r2SCAN+rVV10 predicts that NpPr2Cs2Se6 (C2/m) (remark: 4f levels left out) has a ΔE_hull of 15 meV atom⁻¹, a calculated density of 5.18 g/cm3 and a M_tot (excl. 4f) of 0.00 μB per formula unit.

r²SCAN gives CrRbCs2H6 (Fm-3m) a ΔE_hull of 0.0 meV atom⁻¹, a cohesive energy of 2.26 eV/atom and a calculated density of 3.66 g/cm3.

r2SCAN+rVV10 gives Sn2H3CPO3Cl2 (P-1) a ΔE_hull of 0.0 meV atom⁻¹, a cohesive energy of 4.26 eV/atom, a calculated density of 3.51 g/cm3 and a formation energy with SOC of -1.228 eV/atom.

r2SCAN+rVV10 gives TlNdS2 (R-3m) (remark: 4f levels left out) a ΔE_hull of 0.0 meV atom⁻¹, a calculated density of 6.20 g/cm3 and a formation energy with SOC of -1.646 eV/atom.

r²SCAN gives Ca2Ge (Fm-3m) a ΔE_hull of 0.0 meV atom⁻¹, a cohesive energy of 3.41 eV/atom and a calculated density of 2.75 g/cm3.

r2SCAN+rVV10 predicts that ordered Cs0.25K0.5Li0.25Br (Cmcm) has a ΔE_hull of 15 meV atom⁻¹, a cohesive energy of 3.20 eV/atom and a calculated density of 3.19 g/cm3.

r²SCAN gives Hg2LiIO6 (R-3) a ΔE_hull of 0.0 meV atom⁻¹, a cohesive energy of 2.75 eV/atom, a calculated density of 8.65 g/cm3 and a formation energy with SOC of -0.653 eV/atom.

r2SCAN+rVV10 predicts that LiCs2Cl3 (Cmcm) has a ΔE_hull of 9 meV atom⁻¹, a cohesive energy of 3.45 eV/atom and a calculated density of 3.42 g/cm3.

r2SCAN+rVV10 gives C28H22N4O2 (P-1) a ΔE_hull of 229 meV atom⁻¹, a cohesive energy of 5.24 eV/atom and a calculated density of 1.40 g/cm3.

r²SCAN gives Ba3(BO3)2 (barium orthoborate) (Pnnm) a ΔE_hull of 71 meV atom⁻¹, a cohesive energy of 6.19 eV/atom and a calculated density of 4.68 g/cm3.

r2SCAN+rVV10 predicts that TiAg2Tl2Se4 (C222) has a ΔE_hull of 0.0 meV atom⁻¹, a cohesive energy of 3.62 eV/atom, a calculated density of 6.78 g/cm3 and a formation energy with SOC of -0.613 eV/atom.

r²SCAN gives Na2CuV2O4F6·2H2O (P2_1/c) a ΔE_hull of 0.0 meV atom⁻¹, a cohesive energy of 4.43 eV/atom and a calculated density of 3.25 g/cm3.